formula  symmetry  functional  result  experiment
monoclinic CrAs2O7  C2/c, #15  r2SCAN+U  density 5.62 g/cm³; states at Fermi level 0.09 per eV per atom  -
trigonal La2TeBr2  P-3m1, #164  r2SCAN+rVV10  density 5.49 g/cm³; cohesive energy 4.73 eV/atom; states at Fermi level 0.464 per eV per atom  -
LiNiO2  I41/amd  r2SCAN+U  density 4.88 g/cm³; energy above competing phases 22 meV/atom; states at Fermi level 0.05 per eV per atom  LiNiO2 (R-3m): density 4.8 g/cm³
trirutile NiSb2O6  -  r2SCAN meta-GGA  density 6.60 g/cm³; cohesive energy 4.49 eV/atom  -
rhombohedral Sc4Pt7Ga6  R3m, #160  r2SCAN meta-GGA  density 11.16 g/cm³; energy above competing phases 95 meV/atom; cohesive energy 5.29 eV/atom; states at Fermi level 0.47 per eV per atom  -
gamma-TiH  P42/mmc  r2SCAN meta-GGA  density 4.10 g/cm³; energy above competing phases -9 meV/atom; cohesive energy 3.92 eV/atom; states at Fermi level 0.43 per eV per atom  -
orthorhombic AgPt3O6  Cmmm, #65  r2SCAN meta-GGA  density 11.21 g/cm³; cohesive energy 4.28 eV/atom; states at Fermi level 0.238 per eV per atom  -
ZnCoGeS4  I-42m  r2SCAN meta-GGA  density 3.76 g/cm³; energy above competing phases 27 meV/atom; cohesive energy 3.71 eV/atom  -
AsPH4Cl2  Cm  r2SCAN+D4  density 2.19 g/cm³; energy above competing phases 110 meV/atom  -
orthorhombic HgAu2S2  P212121, #19  r2SCAN+rVV10  density 9.60 g/cm³; energy above competing phases -7 meV/atom; cohesive energy 3.04 eV/atom  -
orthorhombic NaO  Cmce, #64  GGA-PBE  density 2.40 g/cm³; energy above competing phases 8 meV/atom; cohesive energy 3.15 eV/atom  NaO (hexagonal, P-62m): density 2.6 g/cm³
orthorhombic ThPdPt2  Cmcm, #63  r2SCAN meta-GGA  density 16.18 g/cm³; cohesive energy 6.47 eV/atom; states at Fermi level 0.21 per eV per atom  -
tetragonal UNiAs2  P4/nmm, #129  r2SCAN meta-GGA  density 10.14 g/cm³; energy above competing phases 14 meV/atom; cohesive energy 4.73 eV/atom; states at Fermi level 0.58 per eV per atom  -
orthorhombic SrPtSn  Pnma, #62  r2SCAN+rVV10  density 9.25 g/cm³; energy above competing phases -43 meV/atom; cohesive energy 4.78 eV/atom; states at Fermi level 0.39 per eV per atom  -
monoclinic Na3LuF6  P21/c, #14  r2SCAN meta-GGA  density 4.90 g/cm³; cohesive energy 4.80 eV/atom  -
monoclinic Li4SiO4  C2, #5  r2SCAN meta-GGA  density 2.43 g/cm³; energy above competing phases 48 meV/atom; cohesive energy 4.99 eV/atom  Li4SiO4 (P21/m): density 2.391 g/cm³ (ceramic, biphasic sample with nominal 10 mol% Li2TiO3, XRD Rietveld refinement)
Nd3W2N6  I4/mmm  r2SCAN meta-GGA  density 9.52 g/cm³; states at Fermi level 0.26 per eV per atom  -
Ti3VCo2B4  Cmmm  r2SCAN meta-GGA  density 5.79 g/cm³; energy above competing phases 31 meV/atom; cohesive energy 6.07 eV/atom; states at Fermi level 0.40 per eV per atom  -
LiMo2Ni7  C2/m  r2SCAN meta-GGA  density 8.74 g/cm³; energy above competing phases 58 meV/atom; cohesive energy 4.53 eV/atom; states at Fermi level 0.80 per eV per atom  -
trigonal TiOF2  P3121, #152  r2SCAN meta-GGA  density 3.06 g/cm³; energy above competing phases -46 meV/atom; cohesive energy 5.89 eV/atom  TiOF2 (cubic, Pm-3m): density 3.09 g/cm³ (X-ray diffraction)
hexagonal GdCl3  P63/m, #176  r2SCAN+rVV10  density 4.58 g/cm³; energy above competing phases -462 meV/atom; cohesive energy 4.75 eV/atom  density 4.52 g/cm³ (hexagonal, 273 K)
filled β-cristobalite-type CsTaN2  -  GGA-PBE  density 6.34 g/cm³; cohesive energy 5.76 eV/atom  -
HgIn2S4  Fd-3m  r2SCAN meta-GGA  density 5.66 g/cm³; energy above competing phases -27 meV/atom; cohesive energy 3.08 eV/atom  density 5.815 g/cm³ (spinel, calculated from lattice parameter, X-ray density)
monoclinic MgHAsO4  P21/c, #14  r2SCAN+D3  density 4.69 g/cm³; energy above competing phases 80 meV/atom  -